TPSS predicts that a neutral V(Pa) center in tetragonal protactinium diphosphide in P4/nmm (24-atom cell) has a density of electronic states g(E) within roughly 0.4 eV on either side of the Fermi level of 0.586 states/eV per atom. rVV10 predicts that trigonal Ni3Au6Sn2Bi intermetallic in P3m1 has a density of electronic states g(E) within roughly 0.4 eV on either side of the Fermi level of 0.517 states/eV per atom.